Computed values

La2Pt3Sn5 (Cmc2_1, No. 36) by DFT-r2SCAN => unit cell volume (Z = 4) 922.0 Å³
Ti2NbAl5 (Pmmm, No. 47) by MACE-MPA-0 (machine-learned potential) => unit cell volume 128.7 Å³, number of atoms in the cell 8